DFT results

[r2SCAN] ZnO [R3m, #160]: highest linear electro-optical (Pockels) coefficient = 4.18 pm/V, largest EO figure of merit n³r = 39.2 pm/V, largest electro-optic n³r normalised to the permittivity along the field = 4.12 pm/V
[r2SCAN] Na3Ca3InP4 [P63mc]: highest linear electro-optical (Pockels) coefficient = 3.47 pm/V, largest EO figure of merit n³r = 55.6 pm/V, largest electro-optic n³r normalised to the permittivity along the field = 3.48 pm/V
[r2SCAN] Zn3GaB6PO12 [R3m]: highest linear electro-optical (Pockels) coefficient = 0.96 pm/V, largest EO figure of merit n³r = 6.37 pm/V, largest electro-optic n³r normalised to the permittivity along the field = 0.86 pm/V
[r2SCAN] MgGa2TiO6 [R3, #146]: highest linear electro-optical (Pockels) coefficient = 4.58 pm/V, largest EO figure of merit n³r = 39.2 pm/V, largest electro-optic n³r normalised to the permittivity along the field = 2.23 pm/V
[r2SCAN] AgBi(SeO4)2 [I-4]: highest linear electro-optical (Pockels) coefficient = 7.47 pm/V, largest EO figure of merit n³r = 75.0 pm/V, largest electro-optic n³r normalised to the permittivity along the field = 2.22 pm/V
[r2SCAN] YP3O9 [Cc, #9]: highest linear electro-optical (Pockels) coefficient = 0.98 pm/V, largest EO figure of merit n³r = 3.68 pm/V, largest electro-optic n³r normalised to the permittivity along the field = 0.65 pm/V
[r2SCAN] ZnAlON [Pmc2_1, #26]: highest linear electro-optical (Pockels) coefficient = 2.62 pm/V, largest EO figure of merit n³r = 22.5 pm/V, largest electro-optic n³r normalised to the permittivity along the field = 2.41 pm/V
[r2SCAN] ScSnNbO6 [P4_2nm, #102]: highest linear electro-optical (Pockels) coefficient = 4.07 pm/V, largest EO figure of merit n³r = 48.3 pm/V, largest electro-optic n³r normalised to the permittivity along the field = 1.94 pm/V
[r2SCAN and r2SCAN+rVV10] Ag2CdSiTe3S [Cm, #8]: highest linear electro-optical (Pockels) coefficient = 9.33 pm/V, largest EO figure of merit n³r = 225 pm/V, largest electro-optic n³r normalised to the permittivity along the field = 20.1 pm/V